Calculated properties

Q: What does DFT (r2SCAN) give for hexagonal NiSe?
A: The mean onsite force constant of the nickel atoms is 90 N/m and the mean onsite force constant of the selenium atoms is 118 N/m.

Q: What does DFT (r2SCAN) give for CoNiSi4 (R-3m)?
A: The mean onsite force constant of the cobalt atoms is 275 N/m, the mean onsite force constant of the nickel atoms is 223 N/m and the mean onsite force constant of the silicon atoms is 186 N/m.

Task: estimate the DFT (r2SCAN) result for Cu6Sn5 (C2/c).
Answer: mean onsite force constant of the copper atoms 80 N/m and mean onsite force constant of the tin atoms 95 N/m

Task: estimate the r2SCAN+U result for Sr2Mn3O8 (C2/m).
Answer: mean onsite force constant of the strontium atoms 145 N/m, mean onsite force constant of the manganese atoms 433 N/m and mean onsite force constant of the oxygen atoms 214 N/m

Task: estimate the DFT (r2SCAN) result for Ba3MgSi2 (Ibam).
Answer: mean onsite force constant of the barium atoms 51 N/m, mean onsite force constant of the magnesium atoms 54 N/m and mean onsite force constant of the silicon atoms 61 N/m

Task: estimate the DFT (r2SCAN) result for Ba5Ho8Zn4O21 (I4/m).
Answer: mean onsite force constant of the barium atoms 104 N/m, mean onsite force constant of the holmium atoms 252 N/m, mean onsite force constant of the zinc atoms 175 N/m and mean onsite force constant of the oxygen atoms 147 N/m

Q: What does DFT (r2SCAN) give for CuMnTeS (R3m)?
A: The mean onsite force constant of the copper atoms is 87 N/m, the mean onsite force constant of the manganese atoms is 101 N/m, the mean onsite force constant of the tellurium atoms is 111 N/m and the mean onsite force constant of the sulfur atoms is 127 N/m.

Q: What does DFT (r2SCAN) give for Y2SiO4(CO3) (P-1)?
A: The mean onsite force constant of the yttrium atoms is 226 N/m, the mean onsite force constant of the silicon atoms is 734 N/m, the mean onsite force constant of the carbon atoms is 896 N/m and the mean onsite force constant of the oxygen atoms is 336 N/m.

Q: What does DFT (r2SCAN) give for Al5O3N3 (Pmm2)?
A: The mean onsite force constant of the aluminum atoms is 390 N/m, the mean onsite force constant of the oxygen atoms is 299 N/m and the mean onsite force constant of the nitrogen atoms is 356 N/m.

Q: What does DFT (r2SCAN) give for Cu2InO4 (I4_1/a)?
A: The mean onsite force constant of the copper atoms is 329 N/m, the mean onsite force constant of the indium atoms is 177 N/m and the mean onsite force constant of the oxygen atoms is 209 N/m.

Task: estimate the r2SCAN+rVV10 result for sanguite (KCuCl3).
Answer: mean onsite force constant of the potassium atoms 29 N/m, mean onsite force constant of the copper atoms 131 N/m and mean onsite force constant of the chlorine atoms 72 N/m

Q: What does DFT (r2SCAN) give for Ca2YSbO6 (Pc)?
A: The mean onsite force constant of the calcium atoms is 150 N/m, the mean onsite force constant of the yttrium atoms is 217 N/m, the mean onsite force constant of the antimony atoms is 601 N/m and the mean onsite force constant of the oxygen atoms is 191 N/m.

Task: estimate the DFT (r2SCAN) result for β-Sb2O3.
Answer: mean onsite force constant of the antimony atoms 292 N/m and mean onsite force constant of the oxygen atoms 195 N/m

Task: estimate the r2SCAN+rVV10 result for BaSr3Sb2O (I4mm).
Answer: mean onsite force constant of the barium atoms 57 N/m, mean onsite force constant of the strontium atoms 78 N/m, mean onsite force constant of the antimony atoms 69 N/m and mean onsite force constant of the oxygen atoms 83 N/m

Task: estimate the DFT (r2SCAN) result for SrGa2(P2O7)2 (P-1).
Answer: mean onsite force constant of the strontium atoms 93 N/m, mean onsite force constant of the gallium atoms 291 N/m, mean onsite force constant of the phosphorus atoms 1034 N/m and mean onsite force constant of the oxygen atoms 379 N/m

Q: What does r2SCAN+U give for NbV3O8 (Cm)?
A: The mean onsite force constant of the niobium atoms is 548 N/m, the mean onsite force constant of the vanadium atoms is 373 N/m and the mean onsite force constant of the oxygen atoms is 226 N/m.